{"formula": "In₂STe₂", "sg": "C2/m, no. 12", "xc": "r²SCAN + SOC", "undoped conductivity over relaxation time (900 K) [×10¹⁸ per Ω m s]": 0.0012}
{"formula": "O₄PtZn₂", "sg": "Imma, no. 74", "xc": "r2SCAN", "mean Bader charge (Zn) [e]": 1.35, "mean Bader charge (Pt) [e]": 1.59, "mean Bader charge (O) [e]": -1.07}